DFT results

r2SCAN+U gives Ag2 Cr1 O2 (space group P-3m1, No. 164) a real permittivity ε′ at 633 nm of 1.4 and an imaginary permittivity ε″ at 633 nm of 1.7.
r2SCAN+rVV10 predicts that Bi1 Pd2 Sr1 (space group R-3m, No. 166) has a C_abs/V of a small sphere in water (400–700 nm) of 26 μm²/μm³ and a C_abs/V of a small sphere in water (700–1350 nm) of 5.9 μm²/μm³.